{"formula": "Ag4Zn4Al", "sg": "I4/mmm", "xc": "r²SCAN", "remark": "metallic, and in good metals electrons carry most of the heat", "bulk over shear modulus": 3.33, "longitudinal sound speed [km/s]": 4.16, "transverse sound speed [km/s]": 1.93, "mean sound speed [km/s]": 2.17, "Debye temperature [K]": 259, "minimum lattice thermal conductivity [W/(m K)]": 0.72}
{"formula": "Pd3Ag2Zn", "sg": "Cmmm", "xc": "r²SCAN", "remark": "metallic, and in good metals electrons carry most of the heat", "bulk over shear modulus": 3.71, "longitudinal sound speed [km/s]": 4.23, "transverse sound speed [km/s]": 1.88, "mean sound speed [km/s]": 2.12, "Debye temperature [K]": 254, "minimum lattice thermal conductivity [W/(m K)]": 0.72}
{"formula": "Ba2VOF6", "sg": "Cc", "xc": "r2SCAN+U", "bulk over shear modulus": 2.10, "longitudinal sound speed [km/s]": 4.55, "transverse sound speed [km/s]": 2.46, "mean sound speed [km/s]": 2.74, "Debye temperature [K]": 329, "minimum lattice thermal conductivity [W/(m K)]": 0.86}
{"formula": "monoclinic Cu₂F₂Na₂O₇P₂", "sg": "C2/c, monoclinic", "xc": "r²SCAN", "bulk over shear modulus": 1.92, "longitudinal sound speed [km/s]": 5.17, "transverse sound speed [km/s]": 2.86, "mean sound speed [km/s]": 3.19, "Debye temperature [K]": 420, "minimum lattice thermal conductivity [W/(m K)]": 1.2}
{"formula": "tetragonal Pd₂ScZn", "sg": "I4/mmm, tetragonal", "xc": "r²SCAN", "remark": "metallic, and in good metals electrons carry most of the heat", "bulk over shear modulus": 2.68, "longitudinal sound speed [km/s]": 4.93, "transverse sound speed [km/s]": 2.46, "mean sound speed [km/s]": 2.76, "Debye temperature [K]": 329, "minimum lattice thermal conductivity [W/(m K)]": 0.88}
{"formula": "monoclinic Li₂MnS₄Sn", "sg": "Pc, monoclinic", "xc": "r²SCAN", "bulk over shear modulus": 2.36, "longitudinal sound speed [km/s]": 4.54, "transverse sound speed [km/s]": 2.36, "mean sound speed [km/s]": 2.64, "Debye temperature [K]": 280, "minimum lattice thermal conductivity [W/(m K)]": 0.65}
{"formula": "tetragonal Au₄Hf₃", "sg": "I4/mmm, tetragonal", "xc": "r²SCAN", "remark": "metallic, and in good metals electrons carry most of the heat", "bulk over shear modulus": 2.43, "longitudinal sound speed [km/s]": 3.88, "transverse sound speed [km/s]": 2.00, "mean sound speed [km/s]": 2.24, "Debye temperature [K]": 250, "minimum lattice thermal conductivity [W/(m K)]": 0.62}
{"formula": "Sr2Ga2Si", "sg": "C2/m", "xc": "r²SCAN", "remark": "metallic, and in good metals electrons carry most of the heat", "bulk over shear modulus": 1.38, "longitudinal sound speed [km/s]": 4.51, "transverse sound speed [km/s]": 2.74, "mean sound speed [km/s]": 3.03, "Debye temperature [K]": 302, "minimum lattice thermal conductivity [W/(m K)]": 0.62}
{"formula": "triclinic Co₁₃Fe₂", "sg": "P1̄, triclinic", "xc": "r²SCAN", "remark": "metallic, and in good metals electrons carry most of the heat", "bulk over shear modulus": 2.54, "longitudinal sound speed [km/s]": 5.94, "transverse sound speed [km/s]": 3.02, "mean sound speed [km/s]": 3.38, "Debye temperature [K]": 453, "minimum lattice thermal conductivity [W/(m K)]": 1.4}
{"formula": "triclinic Bi₃IrO₇", "sg": "P1̄, triclinic", "xc": "r²SCAN", "bulk over shear modulus": 1.63, "longitudinal sound speed [km/s]": 4.07, "transverse sound speed [km/s]": 2.36, "mean sound speed [km/s]": 2.62, "Debye temperature [K]": 320, "minimum lattice thermal conductivity [W/(m K)]": 0.82}
{"formula": "orthorhombic F₅Ni₃O", "sg": "Amm2, orthorhombic", "xc": "r2SCAN+U", "bulk over shear modulus": 2.82, "longitudinal sound speed [km/s]": 6.14, "transverse sound speed [km/s]": 3.01, "mean sound speed [km/s]": 3.38, "Debye temperature [K]": 453, "minimum lattice thermal conductivity [W/(m K)]": 1.4}
{"formula": "monoclinic MgNi₁₁", "sg": "C2/m, monoclinic", "xc": "r²SCAN", "remark": "metallic, and in good metals electrons carry most of the heat", "bulk over shear modulus": 2.00, "longitudinal sound speed [km/s]": 6.12, "transverse sound speed [km/s]": 3.35, "mean sound speed [km/s]": 3.74, "Debye temperature [K]": 502, "minimum lattice thermal conductivity [W/(m K)]": 1.5}
{"formula": "monoclinic C₃H₂N₂O₃", "sg": "P2₁/c, monoclinic", "xc": "r2SCAN+rVV10", "bulk over shear modulus": 2.24, "longitudinal sound speed [km/s]": 4.35, "transverse sound speed [km/s]": 2.30, "mean sound speed [km/s]": 2.57, "Debye temperature [K]": 350, "minimum lattice thermal conductivity [W/(m K)]": 1.0}
{"formula": "tetragonal AlCu₂Pt₂Ti₂Zn", "sg": "P4̄m2, tetragonal", "xc": "r²SCAN", "remark": "metallic, and in good metals electrons carry most of the heat", "bulk over shear modulus": 4.51, "longitudinal sound speed [km/s]": 4.71, "transverse sound speed [km/s]": 1.95, "mean sound speed [km/s]": 2.20, "Debye temperature [K]": 271, "minimum lattice thermal conductivity [W/(m K)]": 0.82}
{"formula": "orthorhombic BiCoSe", "sg": "Pmn2₁, orthorhombic", "xc": "r²SCAN", "remark": "metallic, and in good metals electrons carry most of the heat", "bulk over shear modulus": 1.43, "longitudinal sound speed [km/s]": 4.09, "transverse sound speed [km/s]": 2.46, "mean sound speed [km/s]": 2.72, "Debye temperature [K]": 298, "minimum lattice thermal conductivity [W/(m K)]": 0.68}
{"formula": "trigonal OY", "sg": "P3̄m1, trigonal", "xc": "r2SCAN+rVV10", "bulk over shear modulus": 2.18, "longitudinal sound speed [km/s]": 5.37, "transverse sound speed [km/s]": 2.87, "mean sound speed [km/s]": 3.20, "Debye temperature [K]": 359, "minimum lattice thermal conductivity [W/(m K)]": 0.88}